Simulation summary

## SrGd₂O₄(001) [Pnma] with a Ca₂GeO₄(100) [Pnma] overlayer
r²SCAN+rVV10 results
work of interfacial separation: 0.95 J/m2
shortest film–substrate distance: 2.34 angstrom
interfacial dipole: -1.43 eV

## PdPt₄Fe₅ (C2/m, No. 12)
PBEsol results
mean density of states in a window of roughly ±0.4 eV centred on EF: 0.766 states/eV per atom
spin polarization near the Fermi level: -33.29 %
maximum local spin moment: 2.918 μB

## K₂SnN₆H₁₂ (R3̄, No. 148), Al(Sn)
HSE06 results
trap level Et − Ev (1+/1-): 2.08 eV
trap depth Ec − Et (1+/1-): 1.75 eV

## Sn₂Pb₃ZnTe₆ (C2/m, No. 12)
r²SCAN results
ρ: 7.241 g/cm3
⟨dNN⟩: 3.033 angstrom
lattice parameter a: 19.56 angstrom
b-axis lattice constant: 4.525 angstrom
unit cell dimension c: 9.065 angstrom
angle β between the conventional lattice vectors a and c: 105.0 degrees